Calculated properties

Within DFT (LDA), 4H-Au is found to have a unit cell volume of 66.35 Å³ and a number of atoms in the cell of 4.
Within MACE-MPA-0 (machine-learned potential), InAl₃N₂As₂ (space group Cm) (remark: doubtful: it relaxed to a cell whose proportions differ from the given one's by over 8%) is found to have a unit cell volume of 269.1 Å³ and a number of atoms in the cell of 16.
SrNiRuP₂ (space group I4̄m2) was studied in DFT-r2SCAN, where its unit cell volume (Z = 2) equals 177.0 Å³.
Within DFT-PBE, Cr₂FeSi₂P₁₀ (space group P2₁/c) is found to have a unit cell volume (Z = 2) of 468.0 Å³.
Within r2SCAN+D3(BJ)-ATM, seifertite (SiO₂) is found to have a unit cell volume of 91.37 Å³ and a number of formula units Z of 4.
Within DFT-r2SCAN, ThUSi (space group P2₁/m) is found to have a unit cell volume (6 atoms) of 147.5 Å³ and a volume per atom of 24.59 Å³.
soddyite (U₂SiO₈·2H₂O) was studied in r2SCAN+rVV10, where its unit cell volume (136 atoms) equals 1705 Å³.
Within SevenNet-0 (machine-learned potential), In3AlNP3 (space group Amm2) is found to have a unit cell volume of 349.8 Å³, a number of atoms in the cell of 16 and a volume per atom of 21.86 Å³.
Within DFT-r2SCAN, Ba₄RuH₁₀ (space group Cmmm) is found to have a unit cell volume of 497.7 Å³ and a number of formula units Z of 2.
ZrPd₈ (space group I4/mmm) was studied in DFT-PBEsol, where its unit cell volume (Z = 2) equals 270.7 Å³.
CaZn5S4Te2 (space group P3m1) was studied in DFT-r2SCAN, where its unit cell volume equals 287.5 Å³, its number of formula units Z equals 1 and its volume per atom equals 23.96 Å³.
Sc₂O₂(SO₄) (space group C222) was studied in PBE0, where its unit cell volume equals 264.1 Å³, its number of formula units Z equals 2 and its volume per atom equals 14.67 Å³.
Within r2SCAN+rVV10, WNSCl (space group C2) is found to have a unit cell volume (Z = 4) of 304.2 Å³ and a volume per atom of 19.01 Å³.
Within DFT-PBEsol, RuPtS₄ (space group Cmmm) is found to have a unit cell volume of 210.0 Å³, a number of atoms in the cell of 12 and a volume per atom of 17.50 Å³.
Within PET-OMAD-S (machine-learned potential), C15 MgZn₂ is found to have a unit cell volume (Z = 8) of 381.2 Å³.
Within DFT-r2SCAN, Na2CaSi3B3 (space group P63/mcm) is found to have a unit cell volume of 283.1 Å³ and a number of formula units Z of 2.
Within PET-OMAD-S+D3(BJ) (machine-learned potential), MgHgGe₂As₃P (space group P1) is found to have a unit cell volume of 186.1 Å³, a number of formula units Z of 1 and a volume per atom of 23.26 Å³.
KCdBi (space group P4/nmm) was studied in DFT (LDA), where its unit cell volume (Z = 2) equals 182.7 Å³ and its volume per atom equals 30.45 Å³.
β-Ge₃N₄ (space group P6₃/m) was studied in DFT-PBE, where its unit cell volume (Z = 2) equals 177.7 Å³ and its volume per atom equals 12.70 Å³.
Within r2SCAN+rVV10, MgCdSe₂ (space group I4̄2d) is found to have a unit cell volume of 434.2 Å³ and a number of formula units Z of 4.
HgZnS₂ (space group P3m1) was studied in Stillinger-Weber (force field), where its unit cell volume equals 446.6 Å³ and its number of atoms in the cell equals 20.
Ni₃CoAl₆ (space group P3m1) was studied in PET-OMat-S (machine-learned potential), where its unit cell volume equals 137.7 Å³, its number of atoms in the cell equals 10 and its volume per atom equals 13.77 Å³.
CuGaS2 (space group Fdd2) was studied in DFT-PBEsol (remark: doubtful: it relaxed to a cell whose proportions differ from the given one's by over 8%), where its unit cell volume (32 atoms) equals 595.0 Å³.
Ba₂SrZn (space group P4/mmm) was studied in PET-MAD-S 1.6 (machine-learned potential), where its unit cell volume equals 185.0 Å³, its number of atoms in the cell equals 4 and its volume per atom equals 46.25 Å³.
defect chalcopyrite HgIn₂Se₄ was studied in DFT-r2SCAN, where its unit cell volume equals 411.9 Å³ and its number of atoms in the cell equals 14.
Within PET-OMAD-S (machine-learned potential), LaIrIn4 (space group Pmma) is found to have a unit cell volume of 275.2 Å³, a number of atoms in the cell of 12 and a volume per atom of 22.94 Å³.
Within rev-vdW-DF2, InB3N4 (space group P-6m2) is found to have a unit cell volume of 96.81 Å³, a number of atoms in the cell of 8 and a volume per atom of 12.10 Å³.
Within MACE-MPA-0 (machine-learned potential), cubic perovskite AgTaO₃ is found to have a unit cell volume (5 atoms) of 64.38 Å³ and a volume per atom of 12.88 Å³.
Fe₉Al₂Ge (space group P3̄m1) was studied in PET-OMat-S (machine-learned potential), where its unit cell volume (12 atoms) equals 145.8 Å³.
InSiTe₃ (space group P3̄1m) was studied in r2SCAN+D3(BJ), where its unit cell volume equals 312.7 Å³, its number of formula units Z equals 2 and its volume per atom equals 31.27 Å³.
Within MACE-MPA-0 (machine-learned potential), Li₂HfF₆ (space group P312) is found to have a unit cell volume of 109.6 Å³ and a number of formula units Z of 1.
Rb2SnGeSbBi (space group Cm) was studied in PET-OMat-S+D3(BJ) (machine-learned potential), where its unit cell volume (Z = 4) equals 887.0 Å³.